First-principles data

Compound, Symmetry, Method, Theoretical electronic band gap [eV]
Rb2KBP2, C2/c, HSE, 2.36